| crystal | symmetry | case | theory | 298.15 K entropy [J/(mol K)] | lab value |
|---|---|---|---|---|---|
| hexagonal HfSiC2 | P63mc, hexagonal | - | r2SCAN meta-GGA | 66.80 | - |
| CuSiAsS | R3m | - | PET-OMAD-S (machine-learned potential) | 113.40 | - |
| Ca2MgSe3 | P-3m1 | - | r2SCAN meta-GGA | 205.20 | - |
| rhombohedral lutetium thallium selenide (LuTlSe2) | R-3m, rhombohedral | - | DFT (PBEsol) | 186.92 | - |
| trigonal zirconium oxide (Zr2O) | P-3m1, trigonal | - | DFT (PBEsol) | 78.63 | - |
| tetragonal hafnium oxide (HfO2) | P42/nmc, tetragonal | at a pressure of 7.5 GPa | r2SCAN meta-GGA | 56.79 | HfO2 (monoclinic, P21/c) at ambient pressure: standard entropy = 14.18 cal/(mol K) (298 K) |
| rutile MgF2 | - | - | DFT (PBEsol) | 57.66 | standard entropy = 57.26 J/(mol K) (298 K) |
| tetragonal aluminum niobium oxide (AlNbO4) | I41md, tetragonal | - | r2SCAN meta-GGA | 91.02 | - |
| 4H-SiC | - | at a pressure of 2.5 GPa | PET-OMAD-S (machine-learned potential) | 17.188 | SiC (phase not stated) at ambient pressure: standard entropy = 16.61 J/(mol K) (298.15 K) |
| tetragonal BiSO | I4/mmm, tetragonal | - | DFT (PBEsol) | 92.34 | - |
| rhombohedral Sr2NF | R-3m, rhombohedral | - | r2SCAN meta-GGA | 122.04 | - |
| tetragonal zirconium lead telluride (ZrPbTe) | P4/nmm, tetragonal | - | DFT (PBEsol) | 125.85 | - |
| EuGe2-type BaSi2 | - | at a pressure of 0.5 GPa | DFT (PBEsol) | 95.25 | - |
| tetragonal lanthanum aluminum silicide (LaAlSi) | I41md, tetragonal | - | DFT (PBEsol) | 85.92 | - |
| rhombohedral Rh | R-3m, rhombohedral | - | r2SCAN meta-GGA | 32.56 | Rh (Fm-3m): standard entropy = 31.51 J/(mol K) (298 K) |
| hexagonal sodium niobium sulfide (NaNbS2) | P63/mmc, hexagonal | - | PET-OMAD-S (machine-learned potential) | 100.12 | - |
| WNi2 | P6/mmm | - | PET-OMAD-S (machine-learned potential) | 91.65 | - |
| hexagonal hafnium titanium boride (HfTiB4) | P6/mmm, hexagonal | - | DFT (PBEsol) | 69.12 | - |
| hexagonal ZnSe | - | at a pressure of 3 GPa | DFT (PBEsol) | 71.40 | ZnSe (F-43m) at ambient pressure: standard entropy = 16.8 cal/(mol K) (298 K) |
| trigonal magnesium cadmium sulfide (MgCd2S3) | P-3m1, trigonal | - | DFT (PBEsol) | 204.42 | - |
| tetragonal intermetallic V2MoRu | P4/mmm, tetragonal | - | PET-OMAD-S (machine-learned potential) | 105.76 | - |
| trigonal MgSiN2 | P3m1, trigonal | - | DFT (PBEsol) | 47.76 | - |
| hexagonal strontium oxide (SrO) | P63/mmc, hexagonal | - | r2SCAN meta-GGA | 53.38 | SrO (Fm-3m): standard entropy = 54.4 J/(mol K) (298 K) |
| tetragonal intermetallic ZrAu2 | I4/mmm, tetragonal | - | DFT (PBEsol) | 125.97 | - |